Compound & Space group & Functional & Result \\
\hline
Pd$_5$Rh$_4$Ge$_4$ & I4/m & r2SCAN & states at the Fermi level per eV per atom of its element (Rh 4d) 1.03; states at the Fermi level per eV per atom of its element (Pd 4d) 0.32; states at the Fermi level per eV per atom of its element (Ge 4s) 0.064; states at the Fermi level per eV per atom of its element (Ge 4p) 0.31 \\
HfZrPd & P4/mmm & r2SCAN & states at the Fermi level per eV per atom of its element (Hf 5d) 0.57; states at the Fermi level per eV per atom of its element (Zr 4d) 0.63; states at the Fermi level per eV per atom of its element (Pd 4d) 0.21 \\
Ga$_2$Zn$_3$Ca & C2/m & r2SCAN & states at the Fermi level per eV per atom of its element (Ca 3d) 0.29; states at the Fermi level per eV per atom of its element (Zn 3d) 0.010; states at the Fermi level per eV per atom of its element (Ga 4s) 0.027; states at the Fermi level per eV per atom of its element (Ga 4p) 0.46 \\
Rh$_5$Fe$_2$Cr & Pbam & r2SCAN & states at the Fermi level per eV per atom of its element (Cr 3d) 0.74; states at the Fermi level per eV per atom of its element (Fe 3d) 0.44; states at the Fermi level per eV per atom of its element (Rh 4d) 0.91 \\
Pr7C3I10 & P-1 & r2SCAN+rVV10 & states at the Fermi level per eV per atom of its element (Pr 5d) 0.52; states at the Fermi level per eV per atom of its element (C 2p) 0.008; states at the Fermi level per eV per atom of its element (I 5p) 0.036 \\
Zr3Al3C5 & P63/mmc & r2SCAN & states at the Fermi level per eV per atom of its element (Zr 4d) 0.20; states at the Fermi level per eV per atom of its element (Al 3p) 0.006; states at the Fermi level per eV per atom of its element (C 2p) 0.051 \\
PtPd$_2$Sr$_6$N & P2$_1$/c & r2SCAN & states at the Fermi level per eV per atom of its element (Sr 4d) 0.59; states at the Fermi level per eV per atom of its element (Pd 4d) 0.085; states at the Fermi level per eV per atom of its element (Pt 5d) 0.069; states at the Fermi level per eV per atom of its element (N 2p) 0.40 \\
RhLa$_6$Se$_3$S$_2$ & C2/m & r2SCAN+rVV10 & states at the Fermi level per eV per atom of its element (La 5d) 0.79; states at the Fermi level per eV per atom of its element (La 4f) 0.12; states at the Fermi level per eV per atom of its element (Rh 4d) 0.13; states at the Fermi level per eV per atom of its element (Se 4p) 0.071; states at the Fermi level per eV per atom of its element (S 3p) 0.049 \\
GaSrF$_6$ & Fm-3m & r2SCAN & states at the Fermi level per eV per atom of its element (Sr 4d) 0.028; states at the Fermi level per eV per atom of its element (Ga 4s) 0.00; states at the Fermi level per eV per atom of its element (Ga 4p) 0.004; states at the Fermi level per eV per atom of its element (F 2p) 1.78 \\
Remeika phase Sn$_{13}$Rh$_4$Sm$_3$ & - & r2SCAN & states at the Fermi level per eV per atom of its element (Sm 5d) 0.40; states at the Fermi level per eV per atom of its element (Rh 4d) 0.21; states at the Fermi level per eV per atom of its element (Sn 5s) 0.042; states at the Fermi level per eV per atom of its element (Sn 5p) 0.26 \\
Ga$_3$NiLa$_3$Ge$_2$ & P-62m & r2SCAN & states at the Fermi level per eV per atom of its element (La 5d) 0.64; states at the Fermi level per eV per atom of its element (La 4f) 0.067; states at the Fermi level per eV per atom of its element (Ni 3d) 0.75; states at the Fermi level per eV per atom of its element (Ga 4s) 0.051; states at the Fermi level per eV per atom of its element (Ga 4p) 0.26; states at the Fermi level per eV per atom of its element (Ge 4s) 0.024 \\
CoMnB & Fmmm & r2SCAN & states at the Fermi level per eV per atom of its element (Mn 3d) 0.54; states at the Fermi level per eV per atom of its element (Co 3d) 0.32; states at the Fermi level per eV per atom of its element (B 2p) 0.11 \\
Ir$_3$NiBa$_2$O$_{12}$ & C2/m & r2SCAN+U & states at the Fermi level per eV per atom of its element (Ba 5d) 0.087; states at the Fermi level per eV per atom of its element (Ni 3d) 0.17; states at the Fermi level per eV per atom of its element (Ir 5d) 1.18; states at the Fermi level per eV per atom of its element (O 2p) 0.35 \\
LuLaO$_2$ & R-3m & r2SCAN & states at the Fermi level per eV per atom of its element (La 5d) 0.38; states at the Fermi level per eV per atom of its element (La 4f) 0.11; states at the Fermi level per eV per atom of its element (Lu 5d) 0.084; states at the Fermi level per eV per atom of its element (Lu 4f) 0.001; states at the Fermi level per eV per atom of its element (O 2p) 0.015 \\
Ag$_2$Y$_2$Sr & P4/mbm & r2SCAN & states at the Fermi level per eV per atom of its element (Sr 4d) 0.92; states at the Fermi level per eV per atom of its element (Y 4d) 1.52; states at the Fermi level per eV per atom of its element (Ag 4d) 0.044 \\
CoFeV$_2$Zr$_2$ & Amm2 & r2SCAN & states at the Fermi level per eV per atom of its element (Zr 4d) 0.61; states at the Fermi level per eV per atom of its element (V 3d) 0.97; states at the Fermi level per eV per atom of its element (Fe 3d) 0.55; states at the Fermi level per eV per atom of its element (Co 3d) 0.80 \\
ErCoGa$_{5}$ & P4/mmm & r2SCAN & states at the Fermi level per eV per atom of its element (Er 5d) 0.28; states at the Fermi level per eV per atom of its element (Co 3d) 0.50; states at the Fermi level per eV per atom of its element (Ga 4s) 0.030; states at the Fermi level per eV per atom of its element (Ga 4p) 0.16 \\
Sr2ScPt4Sn3 & P-4m2 & r2SCAN & states at the Fermi level per eV per atom of its element (Sr 4d) 0.43; states at the Fermi level per eV per atom of its element (Sc 3d) 0.71; states at the Fermi level per eV per atom of its element (Pt 5d) 0.27; states at the Fermi level per eV per atom of its element (Sn 5s) 0.038; states at the Fermi level per eV per atom of its element (Sn 5p) 0.53 \\
Co$_3$Zr$_2$Sc$_2$ & I2$_1$3 & r2SCAN & states at the Fermi level per eV per atom of its element (Sc 3d) 0.53; states at the Fermi level per eV per atom of its element (Zr 4d) 0.84; states at the Fermi level per eV per atom of its element (Co 3d) 0.46 \\
Pt$_2$IrLi & Cmmm & r2SCAN & states at the Fermi level per eV per atom of its element (Ir 5d) 0.84; states at the Fermi level per eV per atom of its element (Pt 5d) 0.46 \\
Ni$_2$CuTe$_4$ & Fd-3m & r2SCAN & states at the Fermi level per eV per atom of its element (Cu 3d) 0.15; states at the Fermi level per eV per atom of its element (Ni 3d) 0.57; states at the Fermi level per eV per atom of its element (Te 5s) 0.030; states at the Fermi level per eV per atom of its element (Te 5p) 0.49 \\
Au$_5$PtPd$_6$ & Immm & r2SCAN & states at the Fermi level per eV per atom of its element (Pd 4d) 1.15; states at the Fermi level per eV per atom of its element (Pt 5d) 1.81; states at the Fermi level per eV per atom of its element (Au 5d) 0.22 \\
PuNi3-type Ir$_3$Nd & - & r2SCAN & states at the Fermi level per eV per atom of its element (Nd 5d) 0.33; states at the Fermi level per eV per atom of its element (Ir 5d) 0.91 \\
CuPd$_9$Sc$_2$ & P4/mmm & r2SCAN & states at the Fermi level per eV per atom of its element (Sc 3d) 0.57; states at the Fermi level per eV per atom of its element (Pd 4d) 0.86; states at the Fermi level per eV per atom of its element (Cu 3d) 0.43 \\
ZnCuPt$_2$Sc$_2$ & Ibam & r2SCAN & states at the Fermi level per eV per atom of its element (Sc 3d) 0.69; states at the Fermi level per eV per atom of its element (Pt 5d) 0.15; states at the Fermi level per eV per atom of its element (Cu 3d) 0.097; states at the Fermi level per eV per atom of its element (Zn 3d) 0.009 \\
Ag2Ga3Al3 & C2/m & r2SCAN & states at the Fermi level per eV per atom of its element (Ag 4d) 0.066; states at the Fermi level per eV per atom of its element (Ga 4s) 0.11; states at the Fermi level per eV per atom of its element (Ga 4p) 0.25; states at the Fermi level per eV per atom of its element (Al 3p) 0.25 \\
In$_4$YCa$_3$ & P4/mmm & r2SCAN & states at the Fermi level per eV per atom of its element (Ca 3d) 0.30; states at the Fermi level per eV per atom of its element (Y 4d) 0.94; states at the Fermi level per eV per atom of its element (In 5s) 0.041; states at the Fermi level per eV per atom of its element (In 5p) 0.39 \\
Ag2GaAl2 & R-3m & r2SCAN & states at the Fermi level per eV per atom of its element (Ag 4d) 0.035; states at the Fermi level per eV per atom of its element (Ga 4s) 0.072; states at the Fermi level per eV per atom of its element (Ga 4p) 0.22; states at the Fermi level per eV per atom of its element (Al 3p) 0.24 \\
Ni$_2$YLaGe$_2$ & P-3m1 & r2SCAN & states at the Fermi level per eV per atom of its element (La 5d) 0.72; states at the Fermi level per eV per atom of its element (La 4f) 0.10; states at the Fermi level per eV per atom of its element (Y 4d) 0.55; states at the Fermi level per eV per atom of its element (Ni 3d) 0.97; states at the Fermi level per eV per atom of its element (Ge 4s) 0.018; states at the Fermi level per eV per atom of its element (Ge 4p) 0.85 \\
AuCuSr$_2$Sb$_2$ & P-6m2 & r2SCAN+rVV10 & states at the Fermi level per eV per atom of its element (Sr 4d) 0.037; states at the Fermi level per eV per atom of its element (Cu 3d) 0.003; states at the Fermi level per eV per atom of its element (Au 5d) 0.004; states at the Fermi level per eV per atom of its element (Sb 5s) 0.001; states at the Fermi level per eV per atom of its element (Sb 5p) 0.013 \\
SrNi5Sn3 & Cmcm & r2SCAN & states at the Fermi level per eV per atom of its element (Sr 4d) 0.32; states at the Fermi level per eV per atom of its element (Ni 3d) 0.60; states at the Fermi level per eV per atom of its element (Sn 5s) 0.043; states at the Fermi level per eV per atom of its element (Sn 5p) 0.42 \\
Sc$_6$As$_3$P$_2$Se & C2/m & r2SCAN & states at the Fermi level per eV per atom of its element (Sc 3d) 0.29; states at the Fermi level per eV per atom of its element (As 4s) 0.001; states at the Fermi level per eV per atom of its element (As 4p) 0.050; states at the Fermi level per eV per atom of its element (P 3p) 0.044; states at the Fermi level per eV per atom of its element (Se 4p) 0.039 \\